| crystal | symmetry | system | method | remark | result | observed |
|---|---|---|---|---|---|---|
| trigonal LaPbSbO6 | P312 | - | DFT-PBEsol | - | static permittivity 16.1 | - |
| hexagonal Nb4AuZnC2 | P-6m2 | - | TPSS | - | computed band gap 0.00 eV | - |
| orthorhombic Ca2Au5Ga4 | Fmmm | - | DFT (r2SCAN) | - | states at the Fermi level per eV per atom of its element (Ca 3d) 0.36; states at the Fermi level per eV per atom of its element (Au 5d) 0.086; states at the Fermi level per eV per atom of its element (Ga 4s) 0.065; states at the Fermi level per eV per atom of its element (Ga 4p) 0.40 | - |
| trigonal CrSbPoO6 | P-31c | - | hybrid DFT (HSE06) | - | sizes of the largest moments within atomic spheres (Cr) 2.45 μB | - |
| tetragonal Mg3BeN2O | P4/mmm | - | DFT-PBEsol | - | mean electron mass 0.24 electron masses | - |
| rhombohedral CrBr3 | - | - | r²SCAN + SOC | - | orbital moments (spins along c, Br) 0.004 μB; orbital moments (spins along a, Cr) 0.013 μB; orbital moments (spins along a, Br) 0.004 μB | - |
| monoclinic Mg2CuInSe4 | Cm | - | MACE-MPA-0 (machine-learned potential) | - | volume 26.2 Å³ per atom | - |
| Pd3CuBe2 | P4/mmm | - | DFT (r2SCAN) | - | nearest neighbours (Pd–Be) 2.38 Å; nearest neighbours (Pd–Cu) 2.63 Å | - |
| Mg6GaSi2 | Immm | - | DFT (r2SCAN) | - | plasma frequency 4.35 eV; rms Fermi velocity 6.47 ×10⁵ m/s; resistivity times mean free path 18.3 ×10⁻¹⁶ Ω m²; lowest plasma frequency 3.63 eV; highest plasma frequency 5.40 eV; resistivity times mean free path along best axis 13.6 ×10⁻¹⁶ Ω m² | - |
| monoclinic V2Te2O9 | P2_1/c | point defect Cl(O), site 4e at 0.19 0.64 0.95 | r²SCAN with HSE06 band edges | - | emission width at 300 K (hole capture at charge 0) 0.54 eV | - |
| β-Ga2O3 | C2/m | S(O)-Al(Ga) complex | hybrid DFT (HSE06) | shallow levels aren't counted | lowest stable charge 0 e | - |
| chrysoberyl (BeAl2O4) | - | - | DFT-PBE | - | bulk modulus 213 GPa | bulk modulus = 240 GPa (chrysoberyl, single crystal, 298 K, adiabatic) |
| orthorhombic In4Se3S | Imm2 | point defect In(Se)^× (site 1 of 3), 32-atom cell | r²SCAN+D3(BJ) | - | mean outward shift of the defect site's first shell of neighbours 0.169 Å; largest shift of a host atom 1.384 Å | - |
| triclinic Ba(AsF6)2 | P1 | point defect As(i) | hybrid DFT (HSE06) | - | transition level above valence band (+3/+1) 2.55 eV; transition level below conduction band (+3/+1) 5.50 eV | - |
| CuInTe2 | I-42d | - | DFT-PBE | - | bulk modulus 43 GPa | bulk modulus = 45.4 GPa (chalcopyrite) |
| orthorhombic Rb2Li2ZrS4 | C222 | - | hybrid DFT (HSE06) | - | energy of formation -1.51 eV per atom | - |